First-principles data

| crystal | symmetry | theory | spin magnetisation [T] |
|---|---|---|---|
| TiFeAl | Cmcm | r2SCAN + spin-orbit coupling | 0.36 |
| MnHfF6 | C2/m | r2SCAN + spin-orbit coupling | 0.53 |
| V5Mo4Ni | P4/mmm | r2SCAN + spin-orbit coupling | 0.12 |
| Mn₅Ir | Cmmm | r2SCAN + spin-orbit coupling | 0.42 |
| V₆AlSb | Pm-3 | r2SCAN + spin-orbit coupling | 0.18 |
| Fe₁₄CoAl | Cmmm | r2SCAN + spin-orbit coupling | 2.37 |
| TiMn₂Co | F-43m | r2SCAN + spin-orbit coupling | 0.22 |
| RhPd₄Pt₄ | I4/mmm | r2SCAN + spin-orbit coupling | 0.40 |
| CrMoO₄ | I4₁md | r2SCAN + spin-orbit coupling | 0.73 |
| NiRh₅Al₄ | P4/mmm | r2SCAN + spin-orbit coupling | 0.16 |
| CoPtGe | P2₁/m | r2SCAN + spin-orbit coupling | 0.40 |
| CaCu₃Ga₂Sb₂O₁₂ | Pn-3 | r2SCAN + spin-orbit coupling | 0.17 |
| SrCu(CO₃)₂ | P-1 | r2SCAN + spin-orbit coupling | 0.10 |
| MgFeRhPt | F-43m | r2SCAN + spin-orbit coupling | 0.89 |
| Fe₃AuO | Cmcm | r2SCAN + spin-orbit coupling | 1.80 |
| NiPt₉Al₂ | P4/mmm | r2SCAN + spin-orbit coupling | 0.13 |
| SrVO(PO₄) | C2/c | r2SCAN + spin-orbit coupling | 0.24 |
| Ti₂Ni₉Zn | P4/mmm | r2SCAN + spin-orbit coupling | 0.12 |
| CrPd₈Pt₂ | C2/m | r2SCAN + spin-orbit coupling | 0.11 |
| ScFe4Ga8 | I4/mmm | r2SCAN + spin-orbit coupling | 0.51 |
| Ni₂Pt₂Cu | Immm | r2SCAN + spin-orbit coupling | 0.40 |
| Co₅NiPt₆ | Immm | r2SCAN + spin-orbit coupling | 1.00 |